Calculated properties

Crystal & Symmetry & Theory & Remark & Total spin moment [μB/formula unit] \\
\hline
PtIrMn$_2$ & Cmmm, #65 & r²SCAN & - & 0.00 \\
SrSnCrNbO6 & F-43m & r²SCAN & not the ground state & 3.0 \\